r2SCAN+rVV10 gives LaMnAsO (space group #63) a volume of the conventional unit cell of 295.4 Å³ and a number of atoms in the cell of 16. r2SCAN+rVV10 gives chalcopyrite MgSiP2 a volume of the conventional unit cell (16 atoms) of 331.7 Å³ and a volume per atom of 20.73 Å³. AM05 gives calcium zinc oxide (Ca3ZnO) (space group #221) a volume of the conventional unit cell of 109.9 Å³ and a number of formula units Z of 1. MACE-MPA-0 (machine-learned potential) gives TiWO5 (space group I4mm) a volume of the conventional unit cell (14 atoms) of 251.4 Å³. DFT-r2SCAN gives LiAlSe2 (space group Pna21) a volume of the conventional unit cell of 372.3 Å³ and a number of atoms in the cell of 16. DFT-r2SCAN predicts that indium aluminum nitride (In4AlN5) (space group #36) has a volume of the conventional unit cell of 574.4 Å³ and a number of formula units Z of 4. r2SCAN+rVV10 gives Ag3SnGe3SiP6 (space group Fmm2) a volume of the conventional unit cell (112 atoms) of 2223 Å³. EAM (force field) predicts that intermetallic Fe2Co2Ni (space group #44) has a volume of the conventional unit cell of 112.8 Å³, a number of formula units Z of 2 and a volume per atom of 11.28 Å³.